DFT results

1. monoclinic W4TiHf3As8 in Cm: r2SCAN unit cell volume 566.6 Å³, number of formula units Z 2
2. La4NiMn3O12 in P-1: r2SCAN+rVV10 unit cell volume (20 atoms) 233.4 Å³, volume per atom 11.67 Å³
3. tetragonal ZnNiV2Ti2 in I-4m2: HSEsol unit cell volume (Z = 4) 327.4 Å³, volume per atom 13.64 Å³
4. monoclinic VNb3O8 in Pm: SevenNet-l3i5 (machine-learned potential) unit cell volume 163.2 Å³, number of formula units Z 1
5. Rb3TlF6 in I4/mmm: r2SCAN unit cell volume 452.6 Å³, number of atoms in the cell 20
6. orthorhombic RuNb11Si24 in C222: r2SCAN unit cell volume (Z = 2) 1035 Å³
7. W2As2O9 in Cmce: r2SCANh unit cell volume 698.4 Å³, number of atoms in the cell 52
8. orthorhombic SnMoTi2 in Cmcm: r2SCAN+SOC unit cell volume 274.0 Å³, number of atoms in the cell 16, volume per atom 17.13 Å³
9. monoclinic In2SbTe2 in Cm: r2SCAN+rVV10 unit cell volume 710.6 Å³, number of atoms in the cell 20, volume per atom 35.53 Å³
10. triclinic Al10Sr5Si14O48 in P1: r2SCAN unit cell volume (77 atoms) 1050 Å³, volume per atom 13.64 Å³
11. rhombohedral Mg2YB6 in R-3m: PBEsol unit cell volume (hexagonal axes, 27 atoms) 280.6 Å³
12. tetragonal Cd5OSe4 in I-4m2: LDA unit cell volume 488.3 Å³, number of formula units Z 2, volume per atom 24.42 Å³
13. Co in Fm-3m: TPSS unit cell volume (4 atoms) 42.36 Å³
14. Nb4H7 in P-43m: r2SCAN unit cell volume 92.07 Å³, number of formula units Z 1
15. cubic AuYTl2Cl6 in Fm-3m: PET-MAD-S 1.6 (machine-learned potential) unit cell volume 1197 Å³, number of atoms in the cell 40
16. monoclinic Zn3Ni7 in C2/m: r2SCAN (remark: doubtful) unit cell volume (20 atoms) 222.4 Å³, volume per atom 11.12 Å³
17. hexagonal InNi2Mg in P6_3/mmc: r2SCAN unit cell volume 120.2 Å³, number of atoms in the cell 8
18. monoclinic Nb4TaC5 in C2/m: PBEsol unit cell volume 219.9 Å³, number of formula units Z 2
19. cubic RuO2 in Pa-3: SCAN unit cell volume (12 atoms) 113.0 Å³
20. rhombohedral Hf2MgN in R3m: r2SCAN unit cell volume (hexagonal axes, Z = 3) 205.5 Å³, volume per atom 17.13 Å³
21. cubic Rh3Sc in Pm-3m: PBEsol unit cell volume (4 atoms) 58.04 Å³
22. cubic NiCo3Fe12 in Pm-3m: EAM (force field) unit cell volume (Z = 1) 185.4 Å³, volume per atom 11.58 Å³
23. tetragonal AuSrGe3 in I4mm: PBEsol unit cell volume 212.5 Å³, number of atoms in the cell 10
24. MoNiSi in F-43m: PBE unit cell volume 175.9 Å³, number of formula units Z 4